LaPdAl4 (Cmcm) by r2SCAN → mean Bader charge (La) 1.23 e, mean Bader charge (Pd) -3.45 e, mean Bader charge (Al) 0.56 e
C20H26Cl6N6O4Pu (#2) by r2SCAN+rVV10 → mean Bader charge (N) -1.37 e, mean Bader charge (H) 0.30 e, mean Bader charge (Pu) 2.54 e, mean Bader charge (C) 0.31 e, mean Bader charge (O) -1.04 e, mean Bader charge (Cl) -0.68 e
Ag2ZrSe2S (C2/m) by r2SCAN → mean Bader charge (Ag) 0.32 e, mean Bader charge (Zr) 2.05 e, mean Bader charge (Se) -0.83 e, mean Bader charge (S) -1.02 e
SrCaGaGe (#38) by r2SCAN → mean Bader charge (Sr) 1.32 e, mean Bader charge (Ca) 1.36 e, mean Bader charge (Ga) -1.10 e, mean Bader charge (Ge) -1.58 e
SrMg3 (#166) by r2SCAN → mean Bader charge (Sr) 1.22 e, mean Bader charge (Mg) -0.41 e
V4GeC2S (#187) by r2SCAN → mean Bader charge (V) 1.37 e, mean Bader charge (Ge) -0.77 e, mean Bader charge (C) -1.77 e, mean Bader charge (S) -1.15 e
Sc3Co8Al (#160) by r2SCAN → mean Bader charge (Sc) 1.49 e, mean Bader charge (Co) -0.67 e, mean Bader charge (Al) 0.87 e
C5H7AgO2 (P21/c) by r2SCAN+rVV10 → mean Bader charge (Ag) 0.66 e, mean Bader charge (H) 0.04 e, mean Bader charge (C) 0.30 e, mean Bader charge (O) -1.23 e